First-principles data

Task: estimate the r²SCAN result for BaLaZnNbO6 (P1).
Answer: elastic stiffness constant C24 25.2 GPa, elastic stiffness constant C25 3.1 GPa, elastic stiffness constant C26 10.6 GPa, elastic stiffness constant C34 5.1 GPa, elastic stiffness constant C35 6.6 GPa and elastic stiffness constant C36 2.9 GPa

Q: What does r²SCAN give for Ga5Ca6 (Immm, #71)?
A: The ε″ (interband, 3 eV) is 8.5 and the ε″ (interband, 5 eV) is 4.2.

Task: estimate the r2SCAN+DMFT on the frontier bands at 600 K result for VMg4O5 (I4/m, #87).
Answer: instantaneous m_loc along one axis (DMFT, frontier bands) 3 μ_B

Task: estimate the r²SCAN result for RhV8 (I4/mmm, #139).
Answer: real relative permittivity (n² − k²) at 633 nm -5.0 and imaginary relative permittivity (2nk) at 633 nm 28

Task: estimate the r2SCAN+rVV10 with HSE06 band edges result for Al_Sb in aluminum antimonide (AlSb) (remark: further charges may be stable).
Answer: photoluminescence linewidth at 300 K for recombination of a valence-band hole with the defect in charge state -2 0.24 eV

Task: estimate the r2SCAN+rVV10 result for monoclinic Cu6Sn5(001) grown on fcc Cu(100).
Answer: interfacial work of separation 2.52 J m⁻², closest atomic contact across the interface 2.43 angstrom and contact potential V_c -0.251 eV

Task: estimate the PET-OMat-S (machine-learned potential) result for ZnSr2As2 (P3m1, #156).
Answer: lowest optical-branch frequency at the BZ center (negative for an imaginary mode) 51.99 1/cm

Task: estimate the r2SCAN+U result for Pu2ZnCuO8 (Cmmm, #65).
Answer: maximum sphere-projected spin moment 1.93 μ_B

Task: estimate the r²SCAN result for V2BiLaO8 (I-4m2, #119).
Answer: static dielectric constant ε_0 44.4

Task: estimate the r2SCAN+rVV10 result for C2/c Nb2O5(001) on Cmc21 K2Se3(110).
Answer: interfacial work of separation 0.53 J m⁻², closest atomic contact across the interface 2.53 angstrom and interface dipole 1.02 eV

Q: What does HSE give for the Pt_Si–F_i complex in silicon (Si)?
A: The binding energy E_b (E_F at the VBM, energy released on pairing) is 0.38 eV, the binding energy E_b (E_F at midgap, energy released on pairing) is 0.82 eV, the binding energy E_b (E_F at the CBM, energy released on pairing) is 0.70 eV and the binding energy E_b (neutral defects, energy released on pairing) is 1.29 eV.

Q: What does HSE give for BaMoPO6 (P312) (remark: not the ground state; without LO-TO splitting)?
A: The highest optical phonon frequency at Γ is 814 1/cm.

Task: estimate the r2SCAN+rVV10 result for WZn3O6 (R3, #146).
Answer: formation energy from the elements -1.93 eV/atom

Task: estimate the r2SCAN with spin–orbit coupling result for holes in 6R-calcium disilicide (remark: The undoped crystal's own electrons and holes change the coefficient by 10 μV/K or more up to 10²¹ per cm³ at 300 K, up to 10²¹ at 600 K and up to 10²¹ at 900 K, and the second set's often at heavier doping and lower temperature too. Those values, of which some even have their sign reversed, hang on the overlap, and on giving electrons and holes the same relaxation time. r2SCAN can close a real gap. HSE06 gives these bands no gap).
Answer: thermoelectric power at 900 K and a carrier density of 1e+18 cm⁻³ -28 uV/K, thermoelectric power at 900 K and a carrier density of 1e+19 cm⁻³ -28 uV/K, thermoelectric power at 900 K and a carrier density of 1e+20 cm⁻³ -28 uV/K and thermoelectric power at 900 K and a carrier density of 1e+21 cm⁻³ -24 uV/K

Q: What does r²SCAN give for PtCa2O4 (Pbam, #55)?
A: The specific heat at constant volume at 298 K is 0.400 J/g·K.

Task: estimate the r²SCAN result for In3BN2P2 (P-4m2, #115).
Answer: ρ 5.510 g/cm3, avg. NN distance r_NN 2.133 angstrom, a 3.553 angstrom, unit-cell edge length c 10.63 angstrom and average first-shell bond length around the In site 2.172 angstrom